Crystal, Space group, System, Functional, Remark, Result
monoclinic potassium nickel neptunium selenide (K2Ni2NpSe4), C2/m, -, DFT-r2SCAN, -, calculated electronic band gap Eg with SOC included 0.00 eV
rhombohedral AlGa4N4Sb, R3m, -, DFT-HSE06, -, volume per atom 14 Å³ per atom
monoclinic Y4SiSeS2, P2/m, -, DFT-r2SCAN, -, Y–S nearest-neighbor distance 2.78 Å; Y–Si nearest-neighbor distance 2.79 Å; Y–Se nearest-neighbor distance 2.88 Å
rhombohedral Sc4Co2IrCu intermetallic, R-3m, -, DFT-r2SCAN, -, N(EF) including spin-orbit coupling 0.58 per eV per atom; E_coh with spin-orbit coupling 4.95 eV per atom
tetragonal samarium magnesium hydride (SmMg2H7), P4_12_12, at 300 K, DFT-r2SCAN, -, phonon frequency below which 50% of the heat is carried for a grain size of 100 nm 80 cm⁻¹; phonon frequency below which 90% of the heat is carried for a grain size of 100 nm 335 cm⁻¹
Sr3Ag2Sb3, Cmcm, -, r2SCAN+rVV10, -, imaginary dielectric function ε2 (interband only) at 0.5 eV 12; imaginary dielectric function ε2 (interband only) at 0.75 eV 7.9; imaginary dielectric function ε2 (interband only) at 1 eV 6.6; imaginary dielectric function ε2 (interband only) at 1.25 eV 9.7; imaginary dielectric function ε2 (interband only) at 1.5 eV 10; imaginary dielectric function ε2 (interband only) at 2 eV 8.8
Cr3PdPt12, P4/mmm, -, DFT-r2SCAN, -, largest local spin moment inside an integration sphere 3.27 μB
trigonal Nb2TaSe2S4, P3m1, -, DFT-HSE06, -, largest magnitude of the magnetisation integrated over one Nb-centred atomic sphere 0.52 μB; largest magnitude of the magnetisation integrated over one Ta-centred atomic sphere 0.45 μB
triclinic C15H18Cl2O3, P-1, -, r2SCAN+rVV10, -, calculated smallest valence-to-conduction band separation at the same k-point 4.33 eV
BaYb(CN2)Cl2, Cm, -, DFT-r2SCAN, -, electric field gradient Vzz at Ba -4.34 ×10²¹ V/m²; quadrupole asymmetry parameter for barium 0.60; magnitude of the Ba quadrupole coupling constant 24.8 MHz; Ba NQR frequency ν_NQR (highest line) 13.1 MHz; electric field gradient Vzz at C -4.10 ×10²¹ V/m²; quadrupole asymmetry parameter for carbon 0.04
monoclinic FePS, P2_1/c, "(001) face, outermost layer P, subsurface S, from the bulk band edges", DFT-r2SCAN, -, surface electron affinity (EA) 4.9 eV
monoclinic barium copper hafnium selenide (Ba2Cu2HfSe5), C2/m, -, r2SCAN+rVV10 shifted to the HSE06 gap, -, calculated onset–gap separation (E_onset − E_gap) 0.30 eV; photon energy at which the direct absorption coefficient reaches 10 μm⁻¹ 2.59 eV; 589 nm absorption coefficient due to k-conserving transitions 2.4 per μm; maximum theoretical PV efficiency for a 0.5-micrometer-thick absorber (direct absorption only) 18.7 %
hexagonal MoIr5 intermetallic, P-62m, 193Ir Mössbauer spectroscopy, DFT-r2SCAN, -, ⟨δ⟩ relative to Ir metal 0.26 mm/s
cubic Cr2Cu3CaSb2O12, Pn-3, -, r2SCAN+U and HSE06, -, max. polar LO freq. 748 cm⁻¹
orthorhombic SrIn2O4 (strontium indate), Pnma, "V(O), site 4c at 0.48 0.25 0.28", DD-RSH-CAM, further charges may be stable, "E_ZPL (hole capture, initial charge +1) 3.36 eV; dFC (hole capture, initial charge state +1) 0.95 eV; average phonon energy for hole capture in charge state +1 46 meV; lower-bound estimate of the Huang–Rhys parameter S for hole trapping in charge state +1 20.9; classical hole capture barrier (q = +1) 1.52 eV; peak emission energy Eem for hole capture at charge +1 (if radiative) 2.40 eV"
orthorhombic La4Ni3Pd intermetallic, Pmm2, -, DFT-r2SCAN, -, E_f -0.4 eV per atom
La5P4As, -, "(001) film, about 11 Å thick ({110} on the underlying cubic axes), with Sc for the outermost La", PBEsol+SOC, -, calculated bandgap energy 0.0 eV
orthorhombic CaNi5Zn7 intermetallic, Imm2, -, DFT-r2SCAN, -, 3d-projected local density of states at the Fermi level per eV per calcium atom 0.32; 3d-projected local density of states at the Fermi level per eV per nickel atom 0.47; 3d-projected local density of states at the Fermi level per eV per zinc atom 0.009
orthorhombic FePd3 intermetallic, Imm2, -, DFT-r2SCAN, -, Fe–Pd nearest-neighbor distance 2.58 Å
cubic TmAuSn intermetallic, F-43m, conduction-band electrons, DFT-HSE06, -, Seebeck coefficient α for a doping density of 1e+18/cm³ at 600 K -5 uV/K; Seebeck coefficient α for a doping density of 1e+19/cm³ at 600 K -94 uV/K; Seebeck coefficient α for a doping density of 1e+20/cm³ at 600 K -195 uV/K; Seebeck coefficient α for a doping density of 1e+21/cm³ at 600 K -61 uV/K
hexagonal Zr4SeS, P-6m2, -, DFT-PBEsol, "doubtful: the average over energy may be far from the value at the Fermi level itself, and can even change the other way", density of electronic states g(E) within roughly 0.2 eV on either side of the Fermi level 0.529 states/eV per atom
orthorhombic barium silver zirconium sulfide (BaAg2ZrS4), I222, -, r2SCAN+rVV10, -, vibrational Helmholtz free energy at 50 K 29 meV/atom; vibrational Helmholtz free energy at 100 K 23 meV/atom; vibrational Helmholtz free energy at 200 K -2 meV/atom; vibrational Helmholtz free energy at 298 K -37 meV/atom; vibrational Helmholtz free energy at 600 K -188 meV/atom; vibrational Helmholtz free energy at 1000 K -447 meV/atom
Nb3B2, P4/mbm, -, DFT-r2SCAN, -, magnetic moment 0.0 Bohr magnetons per atom
rhombohedral Sn2HfS3Se3, R3, -, PBE0, -, calculated bandgap energy 1.8 eV